Calculated properties

Compound & Theory & Remark & Result \\
\hline
Os on BAs(001) & r2SCAN with HSE06 band edges & this method failed a lab check: a barrier's change between two contacts on one III–V crystal; this method failed a lab check: a barrier's change between two nitrides or other such compounds on Si or Ge & n-type Schottky barrier height 1.18 eV; p-type Schottky barrier height 0.578 eV \\
Ti(0001) [P6$_{3}$/mmc]/NiTiO$_{3}$(0001) [R$\bar{3}$] & r2SCAN+rVV10 with HSE06 band edges & this method failed a lab check: a barrier's change between two metals on one substrate & n-type Schottky barrier height 0.685 eV; p-type Schottky barrier height 3.48 eV \\
MoP$_{2}$(010) [Cmc2$_{1}$]/BaCu$_{4}$S$_{3}$(010) [Cmcm] & r2SCAN+rVV10 with HSE06 band edges & this method failed a lab check: a barrier's change between two metals on one substrate & n-type Schottky barrier height 0.41 eV; p-type Schottky barrier height 0.46 eV \\
PdGe/CdS(10$\bar{1}$0) metal-semiconductor junction & r2SCAN with HSE06 band edges & this method failed a lab check: a barrier's change between two contacts on one III–V crystal; this method failed a lab check: a barrier's change between two nitrides or other such compounds on Si or Ge & n-type Schottky barrier height 0.48 eV; p-type Schottky barrier height 1.69 eV \\
Gd/ZnSe(001) metal-semiconductor junction & r2SCAN with HSE06 band edges & this method failed a lab check: a barrier's change between two contacts on one III–V crystal; this method failed a lab check: a barrier's change between two nitrides or other such compounds on Si or Ge; 4f levels left out & n-type Schottky barrier height 0.362 eV; p-type Schottky barrier height 1.93 eV \\
Y(10$\bar{1}$0)/monolayer GaS & r2SCAN+rVV10 with HSE06 band edges & the sheet didn't stay whole; this method failed a lab check: a barrier's change between two contacts, against spectra & n-type Schottky barrier height 1.811 eV; p-type Schottky barrier height 1.463 eV \\
LaZn$_{5}$(11$\bar{2}$1) [P6/mmm]/AlN(10$\bar{1}$0) [P6$_{3}$mc] & r2SCAN+rVV10 with HSE06 band edges & this method failed a lab check: a barrier's change between two metals on one substrate & n-type Schottky barrier height 2.83 eV; p-type Schottky barrier height 2.82 eV \\
NiAs/c-BN(110) metal-semiconductor junction & r2SCAN with HSE06 band edges & this method failed its lab check & n-type Schottky barrier height 2.76 eV; p-type Schottky barrier height 3.02 eV \\
Cu$_{3}$Au(111) on top of AlN(10$\bar{1}$0) & r2SCAN+rVV10 with HSE06 band edges & - & n-type Schottky barrier height 3.20 eV \\
Nb(110) on YF3(010) (β-YF3 structure) & r2SCAN+rVV10 with HSE06 band edges & - & n-type Schottky barrier height 3.30 eV \\
Sc$_{3}$Si$_{5}$/Si(001) metal-semiconductor junction, with S segregated at the interface & r2SCAN with HSE06 band edges & this method failed its lab check & n-type Schottky barrier height 0.07 eV; p-type Schottky barrier height 1.05 eV \\
NiSi$_{2}$(110) [Fm$\bar{3}$m]/ZnSiN$_{2}$(010) [Pna2$_{1}$] & r2SCAN+rVV10 with HSE06 band edges & this method failed a lab check: a barrier's change between two metals on one substrate & n-type Schottky barrier height 2.01 eV; p-type Schottky barrier height 2.87 eV \\
Ni$_{3}$Sn$_{4}$(100) [C2/m]/LaBO$_{3}$(100) [Pnma] & r2SCAN+rVV10 with HSE06 band edges & this method failed a lab check: a barrier's change between two metals on one substrate & n-type Schottky barrier height 2.81 eV; p-type Schottky barrier height 3.92 eV \\
Cu/InGaP$_{2}$(110) metal-semiconductor junction & r2SCAN with HSE06 band edges & this method failed a lab check: a barrier's change between two contacts on one III–V crystal; this method failed a lab check: a barrier's change between two nitrides or other such compounds on Si or Ge & n-type Schottky barrier height 0.838 eV; p-type Schottky barrier height 0.896 eV \\
GaN–a-Nb$_{0.9}$Sc$_{0.1}$O$_{2.4}$ interface & r2SCAN with hybrid band edges & a learned potential made the glass; this method failed a lab check: barrier for electrons & conduction-band edge of Nb$_{0.9}$Sc$_{0.1}$O$_{2.4}$ above that of GaN 1.046 eV \\
Nb$_{2}$Se$_{3}$/4H-SiC(0001) metal-semiconductor junction & r2SCAN with HSE06 band edges & this method failed its lab check & n-type Schottky barrier height 0.59 eV; p-type Schottky barrier height 2.54 eV \\